With PET-OMat-S (machine-learned potential), we obtain for ZnCuAuTi (F$\bar{4}$3m) a lowest q = 0 optical phonon frequency ν$_{opt}$ (minus sign if imaginary) of 105.4 cm^-1. Calculations on Ti$_{2}$Ge$_{5}$C$_{7}$ (R3m) (-2.4% (0001) biaxial strain) with r2SCAN meta-GGA yield a lowest q = 0 optical phonon frequency ν$_{opt}$ (minus sign if imaginary) of 48.52 cm^-1, a mean electronic dielectric constant ε$_{∞}$ of 10.02 and a mean long-wavelength refractive index of 3.166. Calculations on Ta2N (P63/mmc) (on the lattice of Mo2N) with r2SCAN meta-GGA yield a lowest q = 0 optical phonon frequency ν$_{opt}$ (minus sign if imaginary) of 35.48 cm^-1. With HSE06 hybrid DFT, we obtain for BaCaNi (P21/m) a lowest q = 0 optical phonon frequency ν$_{opt}$ (minus sign if imaginary) of 50.14 cm^-1. Calculations on Cu2Rh3Al5 (P4/mmm) with MACE-MPA-0 (machine-learned potential) yield a lowest q = 0 optical phonon frequency ν$_{opt}$ (minus sign if imaginary) of 69.98 cm^-1. Calculations on strontium orthostannate (Sr$_{2}$SnO$_{4}$) (Cmce) with MACE-MPA-0 (machine-learned potential) yield a lowest q = 0 optical phonon frequency ν$_{opt}$ (minus sign if imaginary) of -39.40 cm^-1. With DFT (PBEsol), we obtain for AlCu$_{2}$Sr$_{2}$ (Immm) a lowest q = 0 optical phonon frequency ν$_{opt}$ (minus sign if imaginary) of 95.76 cm^-1. Calculations on Ru$_{2}$W$_{2}$Ta (I4/mmm) with DFT (PBEsol) yield a lowest q = 0 optical phonon frequency ν$_{opt}$ (minus sign if imaginary) of 84.87 cm^-1. With MACE-MPA-0+D3(BJ) (machine-learned potential), we obtain for ZnCd$_{2}$Mg$_{3}$S$_{6}$ (P3m1) a lowest q = 0 optical phonon frequency ν$_{opt}$ (minus sign if imaginary) of 25.99 cm^-1. With Stillinger-Weber (force field), we obtain for ordered Hg$_{0.5}$Zn$_{0.5}$Se (Cm) (external pressure of 4 GPa) a lowest q = 0 optical phonon frequency ν$_{opt}$ (minus sign if imaginary) of 50.95 cm^-1. With HSE12s, we obtain for AlGaCuZr (Pmmm) a lowest q = 0 optical phonon frequency ν$_{opt}$ (minus sign if imaginary) of 98.90 cm^-1. With r2SCAN+D3(BJ)-ATM, we obtain for silver tetraiodomercurate (Ag$_{2}$HgI$_{4}$) (P$\bar{4}$2m) a lowest q = 0 optical phonon frequency ν$_{opt}$ (minus sign if imaginary) of 21.59 cm^-1, a mean electronic dielectric constant ε$_{∞}$ of 5.111 and a mean long-wavelength refractive index of 2.261. With HSE06 hybrid DFT, we obtain for Ti4NiAg (Cmmm) a lowest q = 0 optical phonon frequency ν$_{opt}$ (minus sign if imaginary) of -114.0 cm^-1. Calculations on CsCl-type InRh (-0.8% (110) biaxial strain) with HISS yield a lowest q = 0 optical phonon frequency ν$_{opt}$ (minus sign if imaginary) of 176.7 cm^-1. With DFT (PBEsol), we obtain for La3Zn2 (I4/mmm) a lowest q = 0 optical phonon frequency ν$_{opt}$ (minus sign if imaginary) of 51.86 cm^-1, a phonon-induced electrical resistivity parallel to the basal plane at 300 K of 65.73 μΩ cm, a ρ$_{ph}$(300 K) along c of 157.5 μΩ cm, an electron-phonon coupling strength λ of 0.737 and an electronic MFP λ$_{e}$ (T = 300 K) of 2.271 nm. With r2SCAN meta-GGA, we obtain for Cd$_{3}$ZnSSe$_{2}$Te (Cm) (+3% [010] uniaxial strain, lateral dimensions fixed) a lowest q = 0 optical phonon frequency ν$_{opt}$ (minus sign if imaginary) of 35.00 cm^-1.